Computed values

[r2SCAN] TiPdF₆ (R-3), evaluated at temperature T = 300 K: lattice thermal conductivity κ_L = 4.8 W/(m K), isotope-pure lattice thermal conductivity (LTC) = 4.8 W/(m K), lattice contribution to the thermal conductivity with 100 nm grains = 3.6 W/(m K), lattice heat diffusivity = 1.9 mm²/s, constant-volume heat capacity = 2.55 MJ/(m³ K), specific-heat-weighted anharmonic phonon linewidth in percent of frequency = 3.3
[r2SCAN] PtFeZr₂Sb₂ (I-42d), evaluated at temperature T = 300 K: lattice thermal conductivity κ_L in the a direction = 9.7 W/(m K), LTC along the b-axis = 9.7 W/(m K), lattice part of the thermal conductivity along c = 9.2 W/(m K)
[r2SCAN] InCu₂BSe₄ (I-4), evaluated at temperature T = 600 K: lattice thermal conductivity κ_L = 1.6 W/(m K), isotope-pure lattice thermal conductivity (LTC) = 1.6 W/(m K), lattice contribution to the thermal conductivity with 100 nm grains = 1.1 W/(m K), lattice heat diffusivity = 0.81 mm²/s, constant-volume heat capacity = 1.96 MJ/(m³ K), specific-heat-weighted anharmonic phonon linewidth in percent of frequency = 7.1
[r2SCAN+rVV10] CaIn2P2 (R-3m), at 300 K: lattice thermal conductivity κ_L in the a direction = 7.2 W/(m K), LTC along the b-axis = 7.2 W/(m K), lattice part of the thermal conductivity along c = 7.8 W/(m K)